Simulation summary

r2SCAN with HSE06 band edges predicts that strontium trisulfide [P-42₁m] (remark: only lower bounds) has a p-type pinning energy E_pin(p) − E_VBM of -0.25 eV and an n-type Fermi-level limit below the conduction band edge of 1.08 eV.

r2SCAN with HSE06 band edges gives the lithium aluminum germanide LiAlGe [F-43m] a p-type pinning energy E_pin(p) − E_VBM of -0.69 eV and an n-type Fermi-level limit below the conduction band edge of -0.31 eV.

r2SCAN with HSE06 band edges predicts that lanthanum copper oxysulfide [P4/nmm] has a p-type pinning energy E_pin(p) − E_VBM of -0.33 eV and an n-type Fermi-level limit below the conduction band edge of 1.93 eV.

r2SCAN with HSE06 band edges gives the barium platinum titanium oxide Ba₄PtTi₂O₁₀ [Cmce] (remark: only lower bounds) a p-type pinning energy E_pin(p) − E_VBM of 0.43 eV and an n-type Fermi-level limit below the conduction band edge of 1.39 eV.

r2SCAN+rVV10 with HSE06 band edges predicts that ScSbTe₃ [Pnma] has a p-type pinning energy E_pin(p) − E_VBM of -0.21 eV and an n-type Fermi-level limit below the conduction band edge of 0.22 eV.

r2SCAN with HSE06 band edges predicts that CuPdSbS₃ [P2₁2₁2₁] (remark: only lower bounds) has a p-type pinning energy E_pin(p) − E_VBM of -0.48 eV and an n-type Fermi-level limit below the conduction band edge of 0.00 eV.

r2SCAN+rVV10 with HSE06 band edges gives BaSnS3 [Pnma] a p-type pinning energy E_pin(p) − E_VBM of 0.18 eV and an n-type Fermi-level limit below the conduction band edge of -0.48 eV.

r2SCAN with HSE06 band edges predicts that CuAlTeS [Cc] has a p-type pinning energy E_pin(p) − E_VBM of -0.05 eV and an n-type Fermi-level limit below the conduction band edge of 1.37 eV.

r2SCAN with HSE06 band edges predicts that the calcium niobium oxide CaNb₂O₄ [Pbcm] has a p-type pinning energy E_pin(p) − E_VBM of -1.20 eV and an n-type Fermi-level limit below the conduction band edge of 0.35 eV.

r2SCAN with HSE06 band edges predicts that Li4SeO5 [C2/c] (remark: only lower bounds) has a p-type pinning energy E_pin(p) − E_VBM of 1.33 eV and an n-type Fermi-level limit below the conduction band edge of 0.87 eV.